Ca2Pd4AgAs3 (P-4m2) / r2SCAN / colour CIELAB (L*) 76 / colour CIELAB (a*) 3 / colour CIELAB (b*) 12 / colour CIELAB (C*) 12
CaYPt4In2 (#187) / r2SCAN / colour CIELAB (L*) 77 / colour CIELAB (a*) -1 / colour CIELAB (b*) 2 / colour CIELAB (C*) 2
Sc2PtSn (P4/mmm) / r2SCAN / colour CIELAB (L*) 77 / colour CIELAB (a*) 1 / colour CIELAB (b*) 6 / colour CIELAB (C*) 6
Ca4C3S (#1) / r2SCAN / colour CIELAB (L*) 57 / colour CIELAB (a*) -5 / colour CIELAB (b*) -4 / colour CIELAB (C*) 7
MnFeNiSi (#216) / r2SCAN / colour CIELAB (L*) 77 / colour CIELAB (a*) -2 / colour CIELAB (b*) 8 / colour CIELAB (C*) 9
MnRhCu2 (#123) / r2SCAN / colour CIELAB (L*) 83 / colour CIELAB (a*) 2 / colour CIELAB (b*) 0.00 / colour CIELAB (C*) 2
Rh5PdSn3 (#193) / r2SCAN / colour CIELAB (L*) 78 / colour CIELAB (a*) 2 / colour CIELAB (b*) 7 / colour CIELAB (C*) 8
Ca2LaScSe4 (#10) / r²SCAN+rVV10 / colour CIELAB (L*) 40 / colour CIELAB (a*) 5 / colour CIELAB (b*) 0.00 / colour CIELAB (C*) 5
MgPd3Pt2 (#11) / r2SCAN / colour CIELAB (L*) 85 / colour CIELAB (a*) 1 / colour CIELAB (b*) 4 / colour CIELAB (C*) 4
Mg8Cu (#139) / r2SCAN / colour CIELAB (L*) 96 / colour CIELAB (a*) 0.00 / colour CIELAB (b*) 0.00 / colour CIELAB (C*) 0.00
Zr5Sn3Sb (#193) / r2SCAN / colour CIELAB (L*) 73 / colour CIELAB (a*) 6 / colour CIELAB (b*) -1 / colour CIELAB (C*) 6
NiGaGe (#166) / r2SCAN / colour CIELAB (L*) 75 / colour CIELAB (a*) -2 / colour CIELAB (b*) -16 / colour CIELAB (C*) 16